Computed values

r2SCAN meta-GGA run on L21 Pd2MnSn finished: total magnetic moment = 4.38 μB per formula unit
r2SCAN meta-GGA run on Gd4Cu2O (space group I4/mmm, #139) (remark: the magnetic order is undecided) finished: net moment = 0.00 μB/formula unit
rev-vdW-DF2 run on tetragonal CeC2 (space group I4/mmm) finished: total magnetic moment = 0.00 μB per formula unit
r2SCAN meta-GGA run on HfFeAl (space group Amm2) finished: total spin moment = 0.00 μB per formula unit
B3LYP run on SrCu7P8N16 (space group I-4, #82) finished: net moment = 0.00 μB/formula unit
revPBE run on HfCo3Al2 (space group P6/mmm, #191) (remark: another spin order may be lower) finished: net moment = 0.93 μB/formula unit
r2SCAN meta-GGA run on InPO4 (space group P3121) finished: net magnetic moment = 0.00 μB per formula unit
DFT (PBEsol) run on Fe5Pt6Co (space group Cmmm, #65) (remark: another spin order may be lower) finished: total magnetic moment = 18.79 μB/formula unit